First-principles data

Q: What does r2SCAN give for ZrO(SO4) (space group Pnma) (remark: has imaginary modes)?
A: The phonon ω_min (imaginary modes negative) is -60 cm^-1, the maximum phonon frequency is 1277 cm^-1 and the maximum ω_LO(Γ) is 1276 cm^-1.